{"formula": "LaRuSi2(0 1 0) surface", "sg": "P2_1/m, No. 11", "case": "10.2 Å film", "xc": "r2SCAN+SOC", "work function [eV]": 3.62}
{"formula": "ScNiCuSi2(1 0 1) surface", "sg": "I-4m2, No. 119", "case": "Sc termination above Ni", "xc": "DFT-r2SCAN", "work function [eV]": 2.86}